Calculated properties

DFT (r2SCAN) gives La2YRh4Ga3 [P-4m2] a V_zz(La) of -4.54 ×10²¹ V/m², a quadrupole asymmetry parameter for lanthanum of 0.44, a magnitude of the La quadrupole coupling constant of 22.6 MHz, a La NQR frequency ν_NQR (highest line) of 4.75 MHz, a V_zz(Y) of 7.83 ×10²¹ V/m² and a quadrupole asymmetry parameter for yttrium of 0.00. DFT (r2SCAN) gives Ac₂SiO₄(CO₃) [P1̄] a V_zz(Si) of 1.60 ×10²¹ V/m², a quadrupole asymmetry parameter for silicon of 0.84, a V_zz(C) of 3.05 ×10²¹ V/m² and a quadrupole asymmetry parameter for carbon of 0.06.